First-principles data

- Mg3Ag2Zn2P4 in P-3m1, #164: r²SCAN product of resistivity and electron mean free path along the least favourable axis 302 ×10⁻¹⁶ Ω m²
- Y6Ag5Ge in Cmmm, #65: r²SCAN product of resistivity and electron mean free path along the least favourable axis 27.6 ×10⁻¹⁶ Ω m²
- YAgAs2 in I4/mmm, #139: r²SCAN product of resistivity and electron mean free path along the least favourable axis 251 ×10⁻¹⁶ Ω m²
- Sn6AsSe3S2 in C2/m, #12: r²SCAN+rVV10 product of resistivity and electron mean free path along the least favourable axis 31.5 ×10⁻¹⁶ Ω m²
- Ti2IrPd5 in Pbam, #55: r²SCAN product of resistivity and electron mean free path along the least favourable axis 26.8 ×10⁻¹⁶ Ω m²
- NbV3Ru6 in P2_1/m, #11: r²SCAN product of resistivity and electron mean free path along the least favourable axis 32.6 ×10⁻¹⁶ Ω m²
- ZrTi5C3 in C2/m, #12: r²SCAN product of resistivity and electron mean free path along the least favourable axis 20.3 ×10⁻¹⁶ Ω m²
- La2CoIr3P4 in P-4m2, #115: r²SCAN product of resistivity and electron mean free path along the least favourable axis 40.4 ×10⁻¹⁶ Ω m²
- LaFeIn2 in Cmcm, #63: r²SCAN product of resistivity and electron mean free path along the least favourable axis 71.9 ×10⁻¹⁶ Ω m²
- La2Pd6Si in R-3m: r²SCAN product of resistivity and electron mean free path along the least favourable axis 25.4 ×10⁻¹⁶ Ω m²
- Ti2MnGa in P4/mmm: r²SCAN product of resistivity and electron mean free path along the least favourable axis 32.9 ×10⁻¹⁶ Ω m²
- HfCo2Ga5 in I4/mmm: r²SCAN product of resistivity and electron mean free path along the least favourable axis 29.3 ×10⁻¹⁶ Ω m², spin polarization of the current 18 %
- HoMoC2 in Pnma, #62: r²SCAN product of resistivity and electron mean free path along the least favourable axis 26.6 ×10⁻¹⁶ Ω m²
- TiMn4Pt15 in P4/mmm: r²SCAN product of resistivity and electron mean free path along the least favourable axis 14.5 ×10⁻¹⁶ Ω m², spin polarization of the current 5 %
- MnCu5Al2 in P4/mmm, #123: r²SCAN product of resistivity and electron mean free path along the least favourable axis 25.1 ×10⁻¹⁶ Ω m²
- CaLaRh4Sn2 in P-6m2, #187: r²SCAN product of resistivity and electron mean free path along the least favourable axis 27.3 ×10⁻¹⁶ Ω m²
- Ba3Al2SnSi in Imm2, #44: r²SCAN product of resistivity and electron mean free path along the least favourable axis 457 ×10⁻¹⁶ Ω m²
- FeCo2Pt in I4/mmm, #139: r²SCAN product of resistivity and electron mean free path along the least favourable axis 8.95 ×10⁻¹⁶ Ω m², spin polarization of the current 50 %
- Hf2ZrSi2 in P4/mbm: r²SCAN product of resistivity and electron mean free path along the least favourable axis 15.6 ×10⁻¹⁶ Ω m²
- Ag2ZnSn in P4/mmm, #123: r²SCAN product of resistivity and electron mean free path along the least favourable axis 9.94 ×10⁻¹⁶ Ω m²
- HfRuSn in Pnma: r²SCAN product of resistivity and electron mean free path along the least favourable axis 119 ×10⁻¹⁶ Ω m²
- Co4RhIr in Immm, #71: r²SCAN product of resistivity and electron mean free path along the least favourable axis 11.7 ×10⁻¹⁶ Ω m², spin polarization of the current 18 %
- Ba8PdAg2Au in P2/m, #10: r²SCAN product of resistivity and electron mean free path along the least favourable axis 60.4 ×10⁻¹⁶ Ω m²
- La2MoN3 in Immm: r²SCAN product of resistivity and electron mean free path along the least favourable axis 33.7 ×10⁻¹⁶ Ω m²